DFT results

HSE06+SOC predicts that electron carriers in YRhTe (No. 216) has a Seebeck coefficient α for a doping density of 1e+18/cm³ at 300 K of -317 μV/K, a Seebeck coefficient α for a doping density of 1e+19/cm³ at 300 K of -158 μV/K, a Seebeck coefficient α for a doping density of 1e+20/cm³ at 300 K of -132 μV/K and a Seebeck coefficient α for a doping density of 1e+21/cm³ at 300 K of -40 μV/K.
HSE06+SOC gives free holes in Bi2Se2S (No. 160) a Seebeck coefficient α for a doping density of 1e+18/cm³ at 300 K of 412 μV/K, a Seebeck coefficient α for a doping density of 1e+19/cm³ at 300 K of 242 μV/K, a Seebeck coefficient α for a doping density of 1e+20/cm³ at 300 K of 156 μV/K and a Seebeck coefficient α for a doping density of 1e+21/cm³ at 300 K of 56 μV/K.